rhombohedral BiLi2NaCl6 in R3, no. 146 by PBEsol -> cell volume (hexagonal axes, 30 atoms) 690.6 Å³
orthorhombic Zn3MgO4 in Pmn2_1, no. 31 by r2SCAN+rVV10 -> cell volume 187.4 Å³, number of formula units Z 2
monoclinic Ni2Na2Cs3F12 in Cm, no. 8 by r2SCAN+U -> cell volume (38 atoms) 654.0 Å³
argyrodite-type Li6PSe5Cl by SevenNet-0 (machine-learned potential) -> cell volume 1254 Å³, number of atoms in the cell 52
rhombohedral CuSc5Se2S6 in R3m, no. 160 by PBEsol -> cell volume (hexagonal axes) 888.1 Å³, number of formula units Z 3
W2NbIr in Ama2 by HSE06 -> cell volume (Z = 4) 253.6 Å³
monoclinic Sn4Al2Sr3 in C2/m, no. 12 by MACE-MPA-0 (machine-learned potential) -> cell volume (Z = 2) 537.2 Å³
rhombohedral AlMo2C in R-3m, no. 166 by SOGGA11 -> cell volume (hexagonal axes) 163.4 Å³, number of formula units Z 3